Computed values

r²SCAN gives Mg5Cu [C2/m, No. 12] a colour CIELAB (L*) of 95, a colour CIELAB (a*) of 0.00, a colour CIELAB (b*) of 0.00 and a colour CIELAB (C*) of 0.00.

r²SCAN predicts that CaZn7Al5 [Imm2, No. 44] has a colour CIELAB (L*) of 90, a colour CIELAB (a*) of 0.00, a colour CIELAB (b*) of 0.00 and a colour CIELAB (C*) of 0.00.

r²SCAN gives MgZnGa5 [P4/mmm, No. 123] a colour CIELAB (L*) of 93, a colour CIELAB (a*) of 0.00, a colour CIELAB (b*) of -2 and a colour CIELAB (C*) of 2.

r²SCAN predicts that Pd8Cu2In [C2/m, No. 12] has a colour CIELAB (L*) of 83, a colour CIELAB (a*) of 1, a colour CIELAB (b*) of 4 and a colour CIELAB (C*) of 4.

r²SCAN predicts that MgRh2In2 [P4/mbm, No. 127] has a colour CIELAB (L*) of 75, a colour CIELAB (a*) of -3, a colour CIELAB (b*) of 8 and a colour CIELAB (C*) of 9.

r2SCAN+rVV10 predicts that In4SbAs3 [P-43m, No. 215] has a colour CIELAB (L*) of 68, a colour CIELAB (a*) of 1, a colour CIELAB (b*) of 2 and a colour CIELAB (C*) of 3.

r²SCAN predicts that Mg8Pt2Ge [Immm, No. 71] has a colour CIELAB (L*) of 80, a colour CIELAB (a*) of 0.00, a colour CIELAB (b*) of -2 and a colour CIELAB (C*) of 2.

r²SCAN predicts that Zr2VZnN [P4/mmm, No. 123] has a colour CIELAB (L*) of 79, a colour CIELAB (a*) of 0.00, a colour CIELAB (b*) of 0.00 and a colour CIELAB (C*) of 0.00.

r²SCAN gives Y2NiPd [P2_1/m, No. 11] a colour CIELAB (L*) of 79, a colour CIELAB (a*) of 2, a colour CIELAB (b*) of 2 and a colour CIELAB (C*) of 3.

r²SCAN gives SrNiPdSn2 [I-4m2] a colour CIELAB (L*) of 73, a colour CIELAB (a*) of -1, a colour CIELAB (b*) of 0.00 and a colour CIELAB (C*) of 1.

r²SCAN gives CaLaNi4In2 [Pmm2, No. 25] a colour CIELAB (L*) of 78, a colour CIELAB (a*) of 2, a colour CIELAB (b*) of 1 and a colour CIELAB (C*) of 2.

r²SCAN predicts that Sr3Zn4In2 [C2/m, No. 12] has a colour CIELAB (L*) of 81, a colour CIELAB (a*) of -1, a colour CIELAB (b*) of 12 and a colour CIELAB (C*) of 12.

r²SCAN predicts that NiPtGa6 [C2/m, No. 12] has a colour CIELAB (L*) of 85, a colour CIELAB (a*) of -1, a colour CIELAB (b*) of 3 and a colour CIELAB (C*) of 3.

r²SCAN gives W12SiB6 [Im-3, No. 204] a colour CIELAB (L*) of 78, a colour CIELAB (a*) of 0.00, a colour CIELAB (b*) of 2 and a colour CIELAB (C*) of 2.

r²SCAN gives Y3Hf3CoTe2 [P-62m, No. 189] a colour CIELAB (L*) of 72, a colour CIELAB (a*) of 0.00, a colour CIELAB (b*) of 5 and a colour CIELAB (C*) of 5.

r²SCAN predicts that La4Rh3Cu [Pmm2, No. 25] has a colour CIELAB (L*) of 79, a colour CIELAB (a*) of 0.00, a colour CIELAB (b*) of 2 and a colour CIELAB (C*) of 2.

r²SCAN predicts that BaLa2Ag3 [P4/mmm, No. 123] has a colour CIELAB (L*) of 74, a colour CIELAB (a*) of 3, a colour CIELAB (b*) of 6 and a colour CIELAB (C*) of 6.

r²SCAN gives Mg6AuBi2 [P-62m, No. 189] a colour CIELAB (L*) of 82, a colour CIELAB (a*) of 0.00, a colour CIELAB (b*) of 1 and a colour CIELAB (C*) of 1.

r2SCAN+rVV10 predicts that Ba2AuBi3 [Pmm2, No. 25] has a colour CIELAB (L*) of 72, a colour CIELAB (a*) of 1, a colour CIELAB (b*) of 3 and a colour CIELAB (C*) of 3.

r²SCAN gives TiRh3Zn2 [Cmmm, No. 65] a colour CIELAB (L*) of 76, a colour CIELAB (a*) of 2, a colour CIELAB (b*) of -3 and a colour CIELAB (C*) of 3.

r²SCAN predicts that AgSe [C2/c, No. 15] has a colour CIELAB (L*) of 80, a colour CIELAB (a*) of -4, a colour CIELAB (b*) of 11 and a colour CIELAB (C*) of 12.

r2SCAN+rVV10 predicts that Bi2SbAs [R-3m, No. 166] has a colour CIELAB (L*) of 98, a colour CIELAB (a*) of 0.00, a colour CIELAB (b*) of 0.00 and a colour CIELAB (C*) of 0.00.

r²SCAN predicts that Mg4Cu [I4/m, No. 87] has a colour CIELAB (L*) of 95, a colour CIELAB (a*) of 0.00, a colour CIELAB (b*) of -1 and a colour CIELAB (C*) of 1.

r²SCAN gives LaRhCuGaSn [P4/nmm, No. 129] a colour CIELAB (L*) of 76, a colour CIELAB (a*) of 6, a colour CIELAB (b*) of 6 and a colour CIELAB (C*) of 8.